First-principles data

Within r²SCAN, Sr6Ir(CN2)2N3 in P2_12_12 is found to have a volume of 17.6 Å³ per atom.
Li2Ga2Se3Te in C2 (+1% isotropic strain within the (010) plane) was studied in r²SCAN, where its longest distance from Li to its first shell of neighbours equals 2.755 Å and its strain normal to the (010) plane equals -1.059 %.
β-vanadium(IV) oxide sulfate in Pnma (T = 300 K) was studied in r²SCAN+U, where its frequency below which heat is carried (50%) equals 77 cm-1 and its frequency below which heat is carried (90%) equals 361 cm-1.
Hf4IrTl in P4/mmm was studied in r²SCAN, from the optical spectrum, where its plasma energy of the free electrons equals 3.97 eV.